Calculated properties

Task: estimate the optB86b-vdW result for Ge3I5TeTl (space group P21/m).
Answer: energy of formation -0.3 eV/atom

Task: estimate the DFT (r2SCAN) result for Al2IrLi (space group Fm-3m).
Answer: root-mean-square Fermi velocity 8.65 10⁵ m/s

Q: What does hybrid DFT (HSE06) give for AuBrO (space group P3m1)?
A: The theoretical least direct gap is 2.15 eV.

Task: estimate the r2SCAN+U result for ClFeMoO4 (space group P4/nmm).
Answer: net moment 0.0 μB/atom